{"compound": "Ca2Au2Ga3", "space_group": "C2/m", "method": "r2SCAN", "real part of the dielectric constant at a wavelength of 633 nm": -12, "ε″(633 nm)": 18}